Formula & Space group & Functional & Result \\
\hline
Pb2IrBr8 & P-1 & r2SCAN+rVV10 & volume per atom 32 Å³/atom \\
TiAs2O6H2 & P-3 & HSE06+D3(BJ) & wavenumber of the lowest-lying optical phonon at the Brillouin zone centre (negative if imaginary) 103.1 cm^-1 \\